First-principles data

With r2SCAN+SOC, we obtain for YTi₄Co₅ [P4/mmm, tetragonal] a μ_orb of Y (spins ∥ a) of -0.003 Bohr magnetons.
Calculations on BaAg₂CrSe₄ [I222, orthorhombic] with r2SCAN+SOC yield an Ag orbital moment for magnetization along the c axis of 0.006 Bohr magnetons, a Cr orbital moment for magnetization along the c axis of -0.014 Bohr magnetons, a Se orbital moment for magnetization along the c axis of 0.002 Bohr magnetons, an orbital moment μL of Ag for b-axis magnetisation of 0.003 Bohr magnetons and an orbital moment μL of Cr for b-axis magnetisation of -0.010 Bohr magnetons.